Calculated properties

Calculations on rhombohedral Li₂FeRh₃O₈ in R3̄m, No. 166 with r²SCAN+U yield a distance to the convex hull of 32 meV per atom, a density of states at the Fermi energy of 0.46 per eV per atom, an unrenormalised electronic heat capacity coefficient of 15.3 mJ/(mol K²) and a density ρ of 5.54 g/cm^3.
With DFT (r2SCAN), we obtain for tetragonal La₂PdZn₄Al₃ in P4̄m2, No. 115 a distance to the convex hull of 76 meV per atom, an atomisation energy per atom of 3.36 eV per atom, a density of states at the Fermi energy of 0.42 per eV per atom, an unrenormalised electronic heat capacity coefficient of 10.0 mJ/(mol K²) and a density ρ of 6.08 g/cm^3.
Calculations on orthorhombic ZrFeGe₃ in Pbcm, No. 57 with DFT (r2SCAN) yield a distance to the convex hull of 69 meV per atom, an atomisation energy per atom of 4.73 eV per atom, a density of states at the Fermi energy of 0.26 per eV per atom, an unrenormalised electronic heat capacity coefficient of 3.05 mJ/(mol K²) and a density ρ of 7.28 g/cm^3.
With DFT (r2SCAN), we obtain for tetragonal Cu₂PdGe in I4̄m2, No. 119 a distance to the convex hull of 77 meV per atom, an atomisation energy per atom of 4.07 eV per atom, a density of states at the Fermi energy of 0.40 per eV per atom, an unrenormalised electronic heat capacity coefficient of 3.72 mJ/(mol K²) and a density ρ of 9.64 g/cm^3.
With DFT (r2SCAN), we obtain for orthorhombic La₂IrPt in Amm2, No. 38 a distance to the convex hull of 19 meV per atom, an atomisation energy per atom of 6.19 eV per atom, a density of states at the Fermi energy of 0.49 per eV per atom, an unrenormalised electronic heat capacity coefficient of 4.56 mJ/(mol K²), a density ρ of 11.24 g/cm^3 and a formation energy with SOC of -0.983 eV per atom.
Calculations on BaCaLa2Co in P4/mmm with DFT (r2SCAN) yield a distance to the convex hull of 110 meV per atom, an atomisation energy per atom of 3.27 eV per atom, a density of states at the Fermi energy of 0.88 per eV per atom, an unrenormalised electronic heat capacity coefficient of 10.45 mJ/(mol K²) and a density ρ of 4.65 g/cm^3.
Calculations on monoclinic YAg₃In₂ in C2/m, No. 12 with DFT (r2SCAN) yield a distance to the convex hull of 32 meV per atom, an atomisation energy per atom of 3.20 eV per atom, a density of states at the Fermi energy of 0.39 per eV per atom, an unrenormalised electronic heat capacity coefficient of 5.58 mJ/(mol K²) and a density ρ of 8.32 g/cm^3.
With DFT (r2SCAN), we obtain for monoclinic ordered ScHf₁.₅Ti₀.₅N₃ in C2/m, No. 12 a distance to the convex hull of 21 meV per atom, an atomisation energy per atom of 7.08 eV per atom, a density of states at the Fermi energy of 0.27 per eV per atom, an unrenormalised electronic heat capacity coefficient of 3.78 mJ/(mol K²), a density ρ of 9.36 g/cm^3 and a formation energy with SOC of -2.027 eV per atom.
Calculations on orthorhombic MgPt₄Al₃ in Pmma, No. 51 with DFT (r2SCAN) yield a distance to the convex hull of 66 meV per atom, an atomisation energy per atom of 5.40 eV per atom, a density of states at the Fermi energy of 0.25 per eV per atom, an unrenormalised electronic heat capacity coefficient of 4.64 mJ/(mol K²), a density ρ of 12.59 g/cm^3 and a formation energy with SOC of -0.969 eV per atom.
Calculations on cubic BaSrPtAg in F4̄3m, No. 216 with DFT (r2SCAN) yield a distance to the convex hull of 105 meV per atom, an atomisation energy per atom of 3.60 eV per atom, a density of states at the Fermi energy of 0.55 per eV per atom, an unrenormalised electronic heat capacity coefficient of 5.20 mJ/(mol K²), a density ρ of 7.70 g/cm^3 and a formation energy with SOC of -0.472 eV per atom.
With DFT (r2SCAN), we obtain for monoclinic YAg₂GeSe₄ in Cm, No. 8 a distance to the convex hull of 83 meV per atom, an atomisation energy per atom of 3.74 eV per atom, a density of states at the Fermi energy of 0.31 per eV per atom, an unrenormalised electronic heat capacity coefficient of 5.76 mJ/(mol K²) and a density ρ of 6.26 g/cm^3.
With DFT (r2SCAN), we obtain for tetragonal Cs₂CdF₅ in P4/mmm, No. 123 a distance to the convex hull of 33 meV per atom, an atomisation energy per atom of 3.30 eV per atom, a density of states at the Fermi energy of 0.34 per eV per atom, an unrenormalised electronic heat capacity coefficient of 6.32 mJ/(mol K²) and a density ρ of 4.27 g/cm^3.